Within r2SCAN, hexagonal ZrP (space group P63/mmc) is found to have a highest phonon energy ħω_max of 49 meV.
Within r2SCAN, ordered Zr0.125Ti0.875N (space group Fm-3m) is found to have a highest phonon energy ħω_max of 82 meV.
Within r2SCAN, ε-hafnium dihydride is found to have a highest phonon energy ħω_max of 180 meV.
Within PBEsol, Ba4Nb14O23 (space group Cmmm) is found to have a highest phonon energy ħω_max of 87 meV.